Calculated properties

Task: estimate the r2SCAN meta-GGA result for Hf6Co8Be15 (Fm-3m).
Answer: density 8.57 g/cm³, energy above competing phases 43 meV/atom, cohesive energy 4.86 eV/atom and states at Fermi level 0.42 per eV per atom